DFT results

monoclinic NiRhCm2O6 (space group P21/c) by r²SCAN+U -> worst-axis resistivity scaling figure of merit ρ_0 × λ 67.2 ×10⁻¹⁶ Ω m², spin polarisation of the current 100 %
orthorhombic TaW3Mo8 (space group Immm) by DFT (r2SCAN) -> worst-axis resistivity scaling figure of merit ρ_0 × λ 8.75 ×10⁻¹⁶ Ω m²
orthorhombic BaMg2Cu (space group Cmcm) by DFT (r2SCAN) -> worst-axis resistivity scaling figure of merit ρ_0 × λ 34.3 ×10⁻¹⁶ Ω m²
orthorhombic ScRhGa (space group Pnma) by DFT (r2SCAN) -> worst-axis resistivity scaling figure of merit ρ_0 × λ 21.5 ×10⁻¹⁶ Ω m²
SrNi2Cu3 (space group P6/mmm) by DFT (r2SCAN) -> worst-axis resistivity scaling figure of merit ρ_0 × λ 14.1 ×10⁻¹⁶ Ω m²
monoclinic Sc6TeSe5 (space group C2/m) by DFT (r2SCAN) -> worst-axis resistivity scaling figure of merit ρ_0 × λ 28.0 ×10⁻¹⁶ Ω m²
Ti3Ni2Cu3 (space group P-62m) by DFT (r2SCAN) -> worst-axis resistivity scaling figure of merit ρ_0 × λ 32.8 ×10⁻¹⁶ Ω m²
monoclinic Ba2Ca2Ga3 (space group C2/m) by DFT (r2SCAN) -> worst-axis resistivity scaling figure of merit ρ_0 × λ 55.1 ×10⁻¹⁶ Ω m², spin polarisation of the current -1 %
tetragonal VPd6Au (space group P4/mmm) by DFT (r2SCAN) -> worst-axis resistivity scaling figure of merit ρ_0 × λ 19.9 ×10⁻¹⁶ Ω m²
BaCaPt2Zn2 (space group P-3m1) by DFT (r2SCAN) -> worst-axis resistivity scaling figure of merit ρ_0 × λ 60.0 ×10⁻¹⁶ Ω m²
VNi2Ru (space group P4/mmm) by DFT (r2SCAN) -> worst-axis resistivity scaling figure of merit ρ_0 × λ 18.6 ×10⁻¹⁶ Ω m², spin polarisation of the current -24 %
orthorhombic Ba2Au4Ge5 (space group Fmmm) by DFT (r2SCAN) -> worst-axis resistivity scaling figure of merit ρ_0 × λ 30.0 ×10⁻¹⁶ Ω m²